Computed values

Ga3Al2AsSb4 (space group R3m) by SCAN → near-Fermi-level density of states (DOS, window half-width ≈ 0.2 eV) 0.035 states/eV per atom
MnCu3Zn4 (space group P4/mmm), -0.75% biaxial strain in the (100) plane by r²SCAN+SOC → near-Fermi-level density of states (DOS, window half-width ≈ 0.2 eV) 0.362 states/eV per atom, largest local spin magnetic moment μ_spin 3.345 μ_B, magnitude of the largest atomic orbital magnetic moment 0.005 μ_B
ScNbCo4 (space group F-43m) by AM05 → near-Fermi-level density of states (DOS, window half-width ≈ 0.2 eV) 1.297 states/eV per atom
In4NAs3 (space group Amm2) by WC → near-Fermi-level density of states (DOS, window half-width ≈ 0.2 eV) 0.169 states/eV per atom